Computed values

r²SCAN run on YBO₂Te (Cmc2₁, no. 36) finished: highest linear electro-optical (Pockels) coefficient = 0.75 pm/V, maximum electro-optic figure of merit n³r = 8.93 pm/V, max. EO figure of merit n³r/εr (εr parallel to the field) = 0.71 pm/V